Simulation summary

Ir4CuB3 (Pmmm) by r²SCAN => wavelength at the reflectance minimum 520 nm, reflectivity at the dip 44 %